First-principles data

r2SCAN+rVV10 gives MgTe (magnesium telluride) [R3m] a mass-specific isochoric heat capacity at 298 K of 0.308 kJ/(kg K).

r²SCAN predicts that Pd2Cu3Ag2 [C2/m] has an atomic volume of 14.1 Å³/atom.

r²SCAN gives Ti(AsO4)F [C2/c] an E_hull of 0.0 meV/atom, a crystal binding energy relative to isolated atoms of 5.20 eV/atom and a crystal density of 3.81 g/cm3.

PET-MAD-S 1.6+D3(BJ) (machine-learned potential) gives a sheet of V2O5 (vanadium(V) oxide) [C2/m] (2 monolayers) a cleavage energy Ecl of 0.43 J/m2.

r²SCAN predicts that YScMg6 [P4/mmm] has an Y 4d partial density of states at the Fermi level per eV per Y atom of 2.18 and a Sc 3d partial density of states at the Fermi level per eV per Sc atom of 2.20.

r2SCAN shifted to the HSE06 gap predicts that NaBa2AgH6 [Fm-3m] has a 589 nm absorption coefficient due to k-conserving transitions of 3.4 per μm and a limiting efficiency of a 0.5-micrometre-thick solar cell based on the direct absorption spectrum of 22.3 %.

r²SCAN predicts that Sc2RuInC [P4/mmm] has an ε2^inter(0.5 eV) of 21, an ε2^inter(0.75 eV) of 14, an ε2^inter(1 eV) of 16, an ε2^inter(1.25 eV) of 19, an ε2^inter(1.5 eV) of 21 and an ε2^inter(2 eV) of 17.

r²SCAN predicts that YRh2Ga [P4/mmm] has an atomic volume of 16.4 Å³/atom.

AM05 predicts that ordered Mg0.5Zn1.5LaAl2 [P-4m2] has an E_f of -0.36 eV/atom.

In experiments on MnCO3 (calcite type, R-3c), the refractive index is 1.738 (geometric mean of ordinary (twice) and extraordinary indices). In experiments on MnCO3 (rhodochrosite, R-3c), the size of the birefringence is 0.219 (at 589 nm, uniaxial negative). r2SCAN+U shifted to the HSE06 gap predicts that MnCO3 (manganese(II) carbonate) [P2/c] has a n∞ of 1.73, an electronic part of the relative permittivity (εel) of 3.01, a n at 589 nm of 1.76, an optical birefringence (λ → ∞) of 0.219, a Δn(589 nm) of 0.233 and an Abbe value of 47.

r²SCAN predicts that Cu3Au-type Ag3Au has an unscreened free-carrier plasma energy ħω_p of 8.52 eV, a −ε1/ε2 at 633 nm of 9.4, a solar energy absorption of an opaque layer of 12 %, a daylight transmittance of a 10 nm film of 58 % and an average interband ε₂ between 800 and 2500 nm of 15.

HSE predicts that Nb3CrC2N2 [P3m1] (spins alternating (10-10) planes) has a largest local magnetic moment (spin contribution) of 2.474 μB.

r²SCAN gives NaBaAlS3 [Pnma] (temp. 300 K) a median MFP of heat-carrying phonons of 8.0 nm, a median speed of heat-carrying phonons of 2.1 km/s and a median heat-carrier lifetime of 3.5 ps.

r2SCAN+rVV10 with HSE06 band edges gives the Mo (111)/WSSe monolayer (Se side down) contact (remark: this method failed a lab check: a barrier's change between two contacts, against spectra) an Ec − EF at the interface of 0.725 eV and an EF − Ev at the interface of 1.205 eV.

GGA-PBEsol predicts that Ti3NbN2 [Imma] has a crystal density of 5.920 g/cm3, a mean distance to the closest neighbouring atom of 2.064 angstrom, an a-axis lattice constant of 6.055 angstrom, a cell length b of 6.939 angstrom, a unit-cell edge length c of 7.064 angstrom and a Nb-site bond length averaged over the 3 nearest neighbours of 2.110 angstrom.

r2SCAN+rVV10 shifted to the HSE06 gap predicts that PuBrCl3 [Cmcm] has a n∞ of 2.03, an electronic part of the relative permittivity (εel) of 4.10, a n at 589 nm of 2.28, an optical birefringence (λ → ∞) of 0.409, a Δn(589 nm) of 0.701 and a photon energy at which the direct absorption coefficient reaches 1 μm⁻¹ of 2.25 eV.